Simulation summary

formula, space group, functional, E_form [eV per atom]
Ni₁₂InSb₃ (nickel indium antimonide), #123, r²SCAN, -0.1